According to r2SCAN meta-GGA, Pd2PuPH in Cmcm has a magnetic moment of 0.00 μB per atom.

According to r2SCAN+rVV10, AlSr in R-3m has a mean Bader charge (Sr) of 0.92 e and a mean Bader charge (Al) of -0.92 e.

According to r2SCAN+rVV10, In2SrP2 in P63/mmc (at 600 K) has a median free path (heat carriers) of 32 nm, a median speed (heat carriers) of 2.4 km/s and a median lifetime (heat carriers) of 16 ps.

According to r2SCAN meta-GGA, RbRu(SO4)2 in C2/m has a field gradient Vzz (Rb) of -4.29 ×10²¹ V/m², a field gradient's asymmetry (Rb) of 0.42, a quadrupole coupling size (Rb) of 13.9 MHz, a highest NQR line (Rb) of 7.12 MHz, a field gradient Vzz (Ru) of -16.5 ×10²¹ V/m² and a field gradient's asymmetry (Ru) of 0.66.

According to r2SCAN0, xenotime yttrium phosphate in I41/amd has an electronic permittivity of 2.91, a lowest optical vibration at Γ of 122 cm⁻¹ and a highest vibration at Γ, with the longitudinal shift of 1229 cm⁻¹.

At the HSE06+D3 level, C4H4O2 in P-1 (at 4 GPa) (remark: without LO-TO splitting) shows a highest zone-center phonon of 3179 cm⁻¹.

According to r2SCAN meta-GGA, CuRh2Y5 in I4/mcm has a volume of 24.1 Å³ per atom.

At the r2SCAN meta-GGA level, CaPtGa2O5 in C2/m shows a volume of 11.4 Å³ per atom.

At the r2SCAN meta-GGA level, Pu3BaK4O12 in Im-3m shows a formation energy of -2.60 eV per atom.

At the HSE06 hybrid DFT level, the Si-Zr pair (Si_Al–Zr_Al) in AlN (aluminum nitride) shows a net spin moment (charge +2) of 0 μB, a net spin moment (charge +1) of 1 μB and a net spin moment (charge 0) of 2 μB.

At the r2SCAN meta-GGA level, NbEuO3 in Imma shows a resistivity times mean free path along worst axis of 15.0 ×10⁻¹⁶ Ω m² and a spin polarisation of current of -21 %.

At the r2SCAN+U and HSE06 level, CuCo(PO4)2 in P21/m shows a highest polar longitudinal frequency of 1209 cm-1.

According to r2SCAN+rVV10, KNaPdCl6 in P312 has a volume of 27.7 Å³ per atom.

At the r2SCAN meta-GGA level, SrCoN in P42/mmc shows a resistivity times mean free path along worst axis of 828 ×10⁻¹⁶ Ω m².

At the r2SCAN meta-GGA level, Ir3FeCs12F28 in Immm shows a shear modulus of 9 GPa and a Young's modulus of 23 GPa.

According to r2SCAN meta-GGA, SnTi8 in I4/mmm has a shear modulus of 44.2 GPa, a Young's modulus of 117 GPa, a Poisson ratio of 0.32, a density of 5.24 g/cm³, a hydrostatic bulk modulus of 111 GPa and a universal anisotropy index of 6.2.

According to r2SCAN meta-GGA, Ni7Re in P-6m2 has a formation energy of 0.09 eV per atom.

According to r2SCAN meta-GGA, HfMgY2 in P4/mmm (remark: metallic, and in good metals electrons carry most of the heat) has a bulk over shear modulus of 1.55, a longitudinal sound speed of 4.02 km/s, a transverse sound speed of 2.37 km/s, a mean sound speed of 2.62 km/s, a Debye temperature of 259 K and a minimum lattice thermal conductivity of 0.54 W/(m K).

According to r2SCAN meta-GGA, Sn3Sr in P4mm has a wavelength (dip in reflectance) of 600 nm and a reflectance (dip in reflectance) of 61 %.

At the DFT-LDA level, Al4Ru5Nb in P4/mmm (at 5 GPa) shows a density of states within about 0.2 eV of the Fermi level of 0.618 states/eV per atom.

At the r2SCAN meta-GGA level, GaFeSrP in P4/nmm shows a volume of 21.1 Å³ per atom.

According to r2SCAN+rVV10, C8H12O2 in P21 has an electron effective mass of 22.00 electron masses.

At the r2SCAN+U level, CrGaTl2F6 in Pmmn shows a formation energy of -2.35 eV per atom.

At the r2SCAN+rVV10 level, Sr2Au2Sb in C2/m shows a field gradient Vzz (Sb) of -16.3 ×10²¹ V/m², a field gradient's asymmetry (Sb) of 0.49, a quadrupole coupling size (Sb) of 214 MHz and a highest NQR line (Sb) of 61.4 MHz.

At the r2SCAN + SOC level, conduction-band electrons in ZrCu2SeS2 in C2/m (remark: The undoped crystal's own electrons and holes change the coefficient by 10 μV/K or more up to 10¹⁸ per cm³ at 600 K and up to 10¹⁹ at 900 K, and the second set's often at heavier doping and lower temperature too. Those values hang on the gap, and on giving electrons and holes the same relaxation time. r2SCAN usually makes a gap too narrow. HSE06 gives these bands a gap of 1.23 eV) shows a highest power factor over relaxation time (300 K) of 6.9 ×10¹⁰ W/(m K² s), a highest power factor over relaxation time (600 K) of 16 ×10¹⁰ W/(m K² s) and a highest power factor over relaxation time (900 K) of 21 ×10¹⁰ W/(m K² s).

According to r2SCAN meta-GGA, delafossite CuLaO2 in R-3m (+1.2% biaxial strain in the (0001) plane) has an energy relative to the unstrained cell of 2.743 meV/atom and a mean in-plane stress, positive in tension of 1.996 GPa.

At the r2SCAN meta-GGA level, the (010) surface of URuSi in Pnma shows a work function of 3.42 eV.

At the r2SCAN+rVV10 with HSE06 band edges level, a Sb monovacancy (V_Sb) in trigonal antimony triiodide (in equilibrium with the phases into which the crystal would decompose) (remark: further charges may be stable) shows a formation energy with Fermi level at valence band top (charge +1) of 2.28 eV, a formation energy with Fermi level at valence band top (charge 0) of 2.86 eV, a formation energy with Fermi level at valence band top (charge -1) of 3.36 eV, a formation energy with Fermi level at valence band top (charge -2) of 3.85 eV and a formation energy with Fermi level at valence band top (charge -3) of 4.67 eV.

According to r2SCAN + SOC, p-type carriers in La2Si3O9 in P63/m has a Seebeck coefficient at 900 K (doping 1e+18 per cm³) of 792 μV/K, a Seebeck coefficient at 900 K (doping 1e+19 per cm³) of 593 μV/K, a Seebeck coefficient at 900 K (doping 1e+20 per cm³) of 395 μV/K and a Seebeck coefficient at 900 K (doping 1e+21 per cm³) of 195 μV/K.

At the r2SCAN meta-GGA level, A-site-ordered perovskite Ru4Cu3SrO12 shows a density of 7.04 g/cm³, an energy above competing phases of -1 meV/atom, a cohesive energy of 4.92 eV/atom and a states at Fermi level of 0.31 per eV per atom.

At the HSE06 + SOC level, holes in ZrTi2N4 in Cmcm shows a Seebeck coefficient at 900 K (doping 1e+18 per cm³) of -7 μV/K, a Seebeck coefficient at 900 K (doping 1e+19 per cm³) of -4 μV/K, a Seebeck coefficient at 900 K (doping 1e+20 per cm³) of 18 μV/K and a Seebeck coefficient at 900 K (doping 1e+21 per cm³) of 83 μV/K.

According to DFT (PBEsol), Cu4Ti3Co in P4mm (remark: doubtful: two programs disagree under PBEsol) has an extinction coefficient at 193 nm of 1.987.